{"formula": "BaFe₂Nb₂(PO₄)₆", "sg": "P2₁/c", "xc": "r²SCAN+U", "hole mass (along b) [m_e]": 3.2, "hole mass (at 2° from c) [m_e]": 14}
{"formula": "MgGa₂O₄", "sg": "Cm", "xc": "DFT (r2SCAN)", "hole mass (along a) [m_e]": 3.0, "hole mass (along b) [m_e]": 7.3}
{"formula": "SrCI", "sg": "C2/m", "xc": "r²SCAN+rVV10", "hole mass (at 24° from a) [m_e]": 0.73, "hole mass (along b) [m_e]": 1.8, "hole mass (at 11° from [10−1]) [m_e]": 3.2}
{"formula": "moctezumite (PbUTe₂O₈)", "xc": "r²SCAN+rVV10", "hole mass (at 10° from the normal to the bc plane) [m_e]": 4.9, "hole mass (along b) [m_e]": 5.2, "hole mass (at 10° from c) [m_e]": 13}
{"formula": "TmCoO3", "sg": "Pnma", "xc": "r²SCAN+U", "hole mass (along a) [m_e]": 4.2, "hole mass (along b) [m_e]": 6.6, "hole mass (along c) [m_e]": 8.3}
{"formula": "Ba₂PbF₈", "sg": "Cm", "xc": "DFT (r2SCAN)", "hole mass (at 6° from [10−1]) [m_e]": 11, "hole mass (at 22° from [101]) [m_e]": 45}
{"formula": "Rb₂Li₃GaO₄", "sg": "Ibam", "xc": "DFT (r2SCAN)", "hole mass (along a) [m_e]": 3.4, "hole mass (along b) [m_e]": 4.0, "hole mass (along c) [m_e]": 4.7}
{"formula": "MnGeF6", "sg": "R-3", "xc": "r²SCAN+U", "hole mass (in the ab plane) [m_e]": 6.8, "hole mass (along c) [m_e]": 3.8}
{"formula": "BaMg₂Ti₂O₇", "sg": "Imm2", "xc": "DFT (r2SCAN)", "hole mass (along c) [m_e]": 1.1, "hole mass (along a) [m_e]": 1.4}
{"formula": "AgBiPdS3", "sg": "P212121", "xc": "DFT (r2SCAN)", "hole mass (along b) [m_e]": 1.1, "hole mass (along c) [m_e]": 1.3, "hole mass (along a) [m_e]": 3.1}
{"formula": "Nb2OsPtSn2", "sg": "I-42d", "xc": "DFT (r2SCAN)", "hole mass (in the ab plane) [m_e]": 0.68, "hole mass (along c) [m_e]": 4.9}
{"formula": "LiBaCuF₆", "sg": "P312", "xc": "DFT (r2SCAN)", "hole mass (in the ab plane) [m_e]": 12, "hole mass (along c) [m_e]": 12}